First-principles data

* NiAl5 (I4/mcm, #140): r2SCAN bulk modulus 104 GPa